DFT results

amorphous Si53Al32Sc15 oxynitride with 20% N was studied in HSE06 hybrid DFT (remark: a learned potential made the glass), where its computed gap with tail states equals 4.556 eV. Within HSE06 hybrid DFT, non-crystalline Si0.59Sc0.24Ta0.12Sr0.05O1.67N0.15 (remark: a learned potential made the glass) is found to have a computed gap with tail states of 4.255 eV. Within HSE06 hybrid DFT, amorphous Si41Al34Sc25 oxide (remark: a learned potential made the glass) is found to have a computed gap with tail states of 5.671 eV. non-crystalline O71.43Ta28.57 was studied in HSE06 hybrid DFT (remark: a learned potential made the glass), where its computed gap with tail states equals 4.88 eV. Within HSE06 hybrid DFT, non-crystalline SiO2-Y2O3-La2O3 (molar ratio 87:10.2:2.8) (remark: a learned potential made the glass) is found to have a computed gap with tail states of 5.883 eV. non-crystalline Si0.51Al0.49O1.55N0.13 was studied in HSE06 hybrid DFT (remark: a learned potential made the glass), where its computed gap with tail states equals 4.850 eV. Within HSE06 hybrid DFT, non-crystalline Si0.73Sc0.27O1.33N0.35 (remark: a learned potential made the glass) is found to have a computed gap with tail states of 4.483 eV. Within r2SCAN meta-GGA, amorphous Si0.45Al0.38Sc0.17O0.954N0.514 (remark: a learned potential made the glass) is found to have a computed gap with tail states of 3.191 eV. Within HSE06 hybrid DFT, non-crystalline Si0.81La0.19O1.18N0.48 (remark: a learned potential made the glass) is found to have a computed gap with tail states of 4.543 eV.